Simulation summary

crystal  space group  theory  remark  result
Pd2CuSn  Pmmn  r2SCAN  -  unit cell volume 123.2 Å³; number of formula units Z 2; volume per atom 15.40 Å³
Li4OCl2  I4/mmm  r2SCAN+D3(BJ)-ATM  -  unit cell volume (Z = 2) 180.8 Å³
Ca8Zn6CdSn  Cmmm  r2SCAN  -  unit cell volume 813.2 Å³; number of formula units Z 2
TiWO4  Cmmm  CHGNet 0.3.0 (machine-learned potential)  doubtful: it relaxed to a cell whose proportions differ from the given one's by over 8%  unit cell volume 138.5 Å³; number of atoms in the cell 12
NaLi2V3O6  Cm  PET-OMAD-S (machine-learned potential)  -  volume of the conventional unit cell (Z = 2) 206.4 Å³
GdAsO4  I41/a  HSE06  -  unit-cell volume 289.6 Å³; number of atoms in the cell 24
Li2SnPbBr6  Pm  rev-vdW-DF2  -  volume of the unit cell 313.5 Å³; number of formula units Z 1
SbAsO4  P2_1/m  HSE06  -  unit cell volume 195.5 Å³; number of atoms in the cell 12
CSi2  P3m1  PBE  -  unit-cell volume (12 atoms) 151.5 Å³
ZrPd2  P6_222  r2SCAN+rVV10  -  unit cell volume 151.8 Å³; number of atoms in the cell 9
ZrTiGe2  Pmma  PBEsol  -  volume of the conventional unit cell 137.2 Å³; number of formula units Z 2; volume per atom 17.15 Å³
CaAlMn2Bi4  Pmm2  PBEsol  -  volume of the unit cell 197.5 Å³; number of atoms in the cell 8
Be3CuS4  P-43m  MACE-MPA-0 (machine-learned potential)  -  unit-cell volume (8 atoms) 124.3 Å³
UFe2Si2  I4/mmm  PBEsol  -  unit cell volume 139.5 Å³; number of atoms in the cell 10
Cs2TaNbO6  Fm-3m  MACE-MPA-0 (machine-learned potential)  -  conventional cell volume 577.6 Å³; number of formula units Z 4; volume per atom 14.44 Å³
Mn2Fe5Co3  P2/m  PBEsol  doubtful  conventional cell volume 103.0 Å³; number of atoms in the cell 10
2H-YCuO2  P6_3/mmc  r2SCAN  -  cell volume V (8 atoms) 122.7 Å³; volume per atom 15.34 Å³
half-Heusler TaFeSb  -  PBE  -  volume of the conventional unit cell (Z = 4) 211.1 Å³
ZrPtS3Se  Pm  r2SCAN+rVV10  -  unit cell volume 129.3 Å³; number of atoms in the cell 6
HfNbPt2Ge2  Pmn2_1  r2SCAN  -  unit cell volume 196.1 Å³; number of formula units Z 2; volume per atom 16.34 Å³
Mn2Al2Ge  P-3m1  r2SCAN  -  volume of the conventional unit cell (5 atoms) 76.02 Å³
Hf2PdCu  P4/mmm  rMS-RPBEl  -  unit cell volume (Z = 1) 69.01 Å³
2H-CuInO2  P6_3/mmc  PET-OMat-S (machine-learned potential)  -  unit-cell volume 113.9 Å³; number of atoms in the cell 8; volume per atom 14.24 Å³
ZnSc2SSe3  P1  PET-OMat-S (machine-learned potential)  -  unit-cell volume (Z = 1) 195.5 Å³